First-principles data

1. CsAg3HgTe3 (Cmme): r2SCAN+rVV10 magnetic moment per formula unit 0.00 μB
2. In3TiSn2O6 (C2/c): vdW-DF2 magnetic moment 0.46 μB per formula unit
3. VRhAuZn (I-4m2): GGA-PBEsol (remark: another spin order may be lower) magnetic moment per formula unit 1.13 μB
4. Ba2FeSbO6 (P3m1): r²SCAN (remark: the magnetic order is undecided) total magnetic moment 1.67 μB per formula unit
5. Th3N4 (I-43d): r²SCAN net magnetic moment 0.00 μB/formula unit
6. Sc2S3 (R-3m): r2SCAN+D4 net moment per formula unit 0.00 μB
7. KNpSnBr6 (P-31c): r2SCAN+rVV10 magnetic moment 4.00 μB per formula unit
8. SrLa2UO7 (Cmcm): PBE0 net magnetic moment 0.00 μB/formula unit
9. Ni7(PO4)6 (C2/m): r2SCAN+U magnetic moment 0.00 μB per formula unit
10. CoGa (R-3): r²SCAN (remark: the magnetic order is undecided) M_tot 0.37 μB per formula unit
11. SrCN2 (Pnnm): r2SCAN+rVV10 magnetic moment per formula unit 0.00 μB
12. PbHgF6 (P21/m): GGA-PBEsol total spin moment 0.00 μB/formula unit